We ran r²SCAN on rhombohedral Pd₂IrRu (space group R3m, No. 160) and found that its interband ε2 (3 eV) is 19 and its interband ε2 (5 eV) is 5.6. We ran r²SCAN on monoclinic Rh₂NiLa₈C (space group P2/m, No. 10) and found that its interband ε2 (3 eV) is 12 and its interband ε2 (5 eV) is 5.4. When CaMg8 (space group I4/mmm) is calculated with r²SCAN, the interband ε2 (0.5 eV) is 152, the interband ε2 (0.75 eV) is 100, the interband ε2 (1 eV) is 48, the interband ε2 (1.25 eV) is 30, the interband ε2 (1.5 eV) is 18 and the interband ε2 (2 eV) is 9.1. When hexagonal GaVTiC (space group P-6m2, No. 187) is calculated with r²SCAN, the interband ε2 (3 eV) is 16 and the interband ε2 (5 eV) is 16. When hexagonal SnPdMg₂ (space group P6₃/mmc, No. 194) is calculated with r²SCAN, the interband ε2 (0.5 eV) is 20, the interband ε2 (0.75 eV) is 11, the interband ε2 (1 eV) is 13, the interband ε2 (1.25 eV) is 24, the interband ε2 (1.5 eV) is 28 and the interband ε2 (2 eV) is 26. We ran r²SCAN on orthorhombic Ga₃IrNb₁₂ (space group Pmmm, No. 47) and found that its interband ε2 (0.5 eV) is 148, its interband ε2 (0.75 eV) is 68, its interband ε2 (1 eV) is 51, its interband ε2 (1.25 eV) is 48, its interband ε2 (1.5 eV) is 38 and its interband ε2 (2 eV) is 32. When trigonal Ag₃MgLa₂ (space group P-3m1, No. 164) is calculated with r²SCAN, the interband ε2 (3 eV) is 7.4 and the interband ε2 (5 eV) is 7.1. We ran r²SCAN on orthorhombic Zn₅Pt₂Sr (space group Immm, No. 71) and found that its interband ε2 (0.5 eV) is 77, its interband ε2 (0.75 eV) is 53, its interband ε2 (1 eV) is 35, its interband ε2 (1.25 eV) is 28, its interband ε2 (1.5 eV) is 24 and its interband ε2 (2 eV) is 16. We ran r²SCAN on monoclinic Ag₂PtLa₈ (space group C2/m, No. 12) and found that its interband ε2 (0.5 eV) is 90, its interband ε2 (0.75 eV) is 67, its interband ε2 (1 eV) is 52, its interband ε2 (1.25 eV) is 41, its interband ε2 (1.5 eV) is 34 and its interband ε2 (2 eV) is 21. We ran r²SCAN on Ca3Pd7Si4 (space group C2/m) and found that its interband ε2 (0.5 eV) is 81, its interband ε2 (0.75 eV) is 54, its interband ε2 (1 eV) is 37, its interband ε2 (1.25 eV) is 29, its interband ε2 (1.5 eV) is 23 and its interband ε2 (2 eV) is 15. We ran r²SCAN on tetragonal AlCu₂Sc₂ (space group P4/mbm, No. 127) and found that its interband ε2 (0.5 eV) is 56, its interband ε2 (0.75 eV) is 40, its interband ε2 (1 eV) is 39, its interband ε2 (1.25 eV) is 24, its interband ε2 (1.5 eV) is 19 and its interband ε2 (2 eV) is 16. When tetragonal MnCrAs (space group P4/nmm, No. 129) is calculated with r²SCAN, the interband ε2 (0.5 eV) is 15, the interband ε2 (0.75 eV) is 15, the interband ε2 (1 eV) is 23, the interband ε2 (1.25 eV) is 22, the interband ε2 (1.5 eV) is 22 and the interband ε2 (2 eV) is 15. When tetragonal NbYSi (space group I4/mmm, No. 139) is calculated with r²SCAN, the interband ε2 (0.5 eV) is 58, the interband ε2 (0.75 eV) is 45, the interband ε2 (1 eV) is 25, the interband ε2 (1.25 eV) is 23, the interband ε2 (1.5 eV) is 19 and the interband ε2 (2 eV) is 17. We ran r²SCAN+rVV10 on monoclinic Y₆As₂Te₃S (space group C2/m, No. 12) and found that its interband ε2 (0.5 eV) is 46, its interband ε2 (0.75 eV) is 19, its interband ε2 (1 eV) is 6.8, its interband ε2 (1.25 eV) is 4.4, its interband ε2 (1.5 eV) is 7.8 and its interband ε2 (2 eV) is 6.1. When tetragonal Al₂GaPt₉ (space group P4/mmm, No. 123) is calculated with r²SCAN, the interband ε2 (0.5 eV) is 16, the interband ε2 (0.75 eV) is 18, the interband ε2 (1 eV) is 23, the interband ε2 (1.25 eV) is 27, the interband ε2 (1.5 eV) is 24 and the interband ε2 (2 eV) is 41. We ran r²SCAN on hexagonal AlCuLa (space group P-62m, No. 189) and found that its interband ε2 (0.5 eV) is 66, its interband ε2 (0.75 eV) is 52, its interband ε2 (1 eV) is 44, its interband ε2 (1.25 eV) is 37, its interband ε2 (1.5 eV) is 32 and its interband ε2 (2 eV) is 23.